r2SCAN meta-GGA predicts that tetragonal PdIrNi2 (P4/mmm) has a states at the Fermi level of 0.82 per eV per atom. r2SCAN meta-GGA predicts that BaPt (P63/mmc) has a resistivity times mean free path along worst axis of 51.7 ×10⁻¹⁶ Ω m².